According to r2SCAN, monoclinic MnNb2Te4 [C2/m, no. 12] has a stiffness matrix element C46 of 0.3 GPa.
At the r2SCAN+rVV10 level, monoclinic MnGeS4 [C2/m, no. 12] shows a stiffness matrix element C44 of 50.2 GPa, a stiffness matrix element C55 of 29.6 GPa, a stiffness matrix element C66 of 22.1 GPa, a stiffness matrix element C15 of -9.7 GPa, a stiffness matrix element C25 of -11.2 GPa and a stiffness matrix element C35 of -43.8 GPa.